Computed values

| compound | space group | system | theory | remark | result |
|---|---|---|---|---|---|
| Ca3Mg3In2Ga | P-62m | - | DFT (r2SCAN) | - | volume-normalized absorption cross section of a small nanosphere in water (400–700 nm) 19 μm²/μm³; volume-normalized absorption cross section of a small nanosphere in water (700–1350 nm) 4.7 μm²/μm³ |
| ordered AlAs0.75Sb0.25 | Pmm2 | at 1.5 GPa | DFT (r2SCAN) | - | lowest optical-branch frequency at the BZ center (negative for an imaginary mode) 71.79 cm⁻¹; lattice thermal conductivity (κ_xx + κ_yy + κ_zz)/3 at 300 K 52.41 W/(m·K); directionally averaged lattice thermal conductivity at 300 K without isotope scattering 53.19 W/(m·K) |
| hexagonal NbSi2(10-10) on perovskite LaLuO3(100) | - | - | r2SCAN+rVV10 | - | closest atomic contact across the interface 1.74 angstrom; interface dipole (ID) 1.08 eV |
| Nb2RhPt intermetallic | P4/mmm | - | DFT (r2SCAN) | - | main component V_zz of the EFG tensor at Nb 1.30 ×10²¹ V/m²; Nb quadrupolar coupling constant C_Q (absolute value) 10.1 MHz; highest zero-field quadrupole resonance frequency of the Nb nuclei 1.64 MHz |
| BaMg4Zn | Pmma | - | DFT (r2SCAN) | - | imaginary part of the interband dielectric function at 0.5 eV 65; imaginary part of the interband dielectric function at 0.75 eV 35; imaginary part of the interband dielectric function at 1 eV 34; imaginary part of the interband dielectric function at 1.25 eV 37; imaginary part of the interband dielectric function at 1.5 eV 27; imaginary part of the interband dielectric function at 2 eV 22 |
| A15 Cr3Si(111) on hexagonal NbSi2(0001) | - | - | r2SCAN+rVV10 | - | work of interfacial separation 4.71 J/m^2; closest atomic contact across the interface 2.29 angstrom; work function of Cr3Si minus that of NbSi2 0.0889 eV |
| half-Heusler GdPtSb (1 0 0) surface | - | top layer GdSb, then Pt, from the bulk band edges | hybrid DFT (HSE06) | - | surface EA 2.56 eV |
| Na2Ca3CeSe6 (sodium calcium cerium selenide) | C2/m | - | r2SCAN+rVV10 | - | distance between the nearest cerium and selenium atoms 2.85 angstrom; distance between the nearest calcium and selenium atoms 2.91 angstrom; distance between the nearest sodium and selenium atoms 2.98 angstrom |
| Gd2Cu2Tl intermetallic | Cmmm | - | DFT (r2SCAN) | - | mean Bader basin volume V_Bader of Gd 19.3 Å3; mean Bader basin volume V_Bader of Cu 19.1 Å3; mean Bader basin volume V_Bader of Tl 33.2 Å3 |
| NiV2Te2O10 | P-1 | - | r2SCAN+U | - | V quadrupolar coupling constant C_Q (absolute value) 6.15 MHz; highest zero-field quadrupole resonance frequency of the V nuclei 1.25 MHz; main component V_zz of the EFG tensor at Te -47.5 ×10²¹ V/m²; asymmetry parameter of the electric field gradient at Te 0.29 |
| C14H16CoN6O4S2 | P-1 | - | r2SCAN+rVV10 | - | density of states effective mass for electrons 13 m₀; effective DOS N_c (T = 300 K) 1.2e+21 cm^-3; energy of the next same-spin conduction band above the lowest conduction band 0.49 eV; spin splitting between the conduction band edges 0.51 eV; hole DOS mass m_dh 12 m₀; valence-band effective DOS at 300 K 1e+21 cm^-3 |
| CuAl2CrTi2S8 | Cm | - | r2SCAN+U and HSE06 | - | elastic constant C44 36.1 GPa; elastic constant C55 40.7 GPa; elastic constant C66 41.5 GPa; elastic constant C15 -9.8 GPa; elastic constant C25 8.2 GPa; elastic constant C35 -0.7 GPa |
| Hf2S3 | C2/m | - | hybrid DFT (HSE06) | - | calculated energy band gap 0.00 eV |
| Sr2CdSb2 | Cmc21 | - | hybrid DFT (HSE06) | - | calculated E_g^dir 1.271 eV |
| Li2AtBr | P3m1 | - | r2SCAN + spin-orbit coupling | - | SOC-induced valence-band spin splitting 0.00 meV; spin splitting of the conduction band 0.00 meV; linear spin-splitting coefficient of the conduction band 0.08 eV Å |
| La2ZnCoO6 (lanthanum zinc cobalt oxide) | R-3 | - | r2SCAN+U | - | main component V_zz of the EFG tensor at O 9.45 ×10²¹ V/m²; asymmetry parameter of the electric field gradient at O 0.21; O quadrupolar coupling constant C_Q (absolute value) 5.85 MHz; highest zero-field quadrupole resonance frequency of the O nuclei 1.74 MHz |
| Tb2NiAs2 (terbium nickel arsenide) | P63/mmc | - | DFT (r2SCAN) | metallic, and in good metals electrons carry most of the heat | ratio of bulk to shear moduli (K/G) 1.88; speed of sound (longitudinal) 4.57 km/s; sound velocity v_T (shear mode) 2.55 km/s; average elastic wave velocity v_m 2.84 km/s; Θ_D 308 K; theoretical minimum κ_L 0.71 W/(m·K) |
| Ti4Ru5Ge (titanium ruthenium germanide) | P4/mmm | - | DFT (r2SCAN) | - | elastic constant C11 444 GPa; elastic constant C12 128 GPa; elastic constant C13 126 GPa; elastic constant C33 456 GPa; elastic constant C44 87.9 GPa; elastic constant C66 102 GPa |
| Ra2MgUO6 (radium magnesium uranium oxide) | Fm-3m | - | DFT (r2SCAN) | - | highest zero-field quadrupole resonance frequency of the O nuclei 0.238 MHz |
| Ba2PdO2F2 | I4/mmm | - | DFT (r2SCAN) | - | ratio of bulk to shear moduli (K/G) 2.27; speed of sound (longitudinal) 4.81 km/s; sound velocity v_T (shear mode) 2.53 km/s; average elastic wave velocity v_m 2.83 km/s; Θ_D 326 K; theoretical minimum κ_L 0.82 W/(m·K) |
| WAg5 | R32 | - | DFT (PBEsol) | - | Voigt–Reuss–Hill shear modulus 42.73 GPa; VRH Young's modulus 117.2 GPa; C11 238.2 GPa; C12 129.2 GPa; C13 101.2 GPa; C33 231.6 GPa |
| Mn2S3 | R-3 | - | DFT (r2SCAN) | - | elastic constant C11 112 GPa; elastic constant C12 37.6 GPa; elastic constant C13 24.4 GPa; elastic constant C33 71.0 GPa; elastic constant C44 23.2 GPa; elastic constant C14 2.0 GPa |
| Ba2ScO4 (barium scandium oxide) | I4/mmm | (0 0 1) face, film 13.2 angstroms in thickness | hybrid DFT (HSE06) | - | work function Φ 4.81 eV |
| CeCdAsO | P4/nmm | - | DFT (r2SCAN) | - | hole effective mass in the ab plane 21 m₀; effective mass of holes in the c direction 11 m₀ |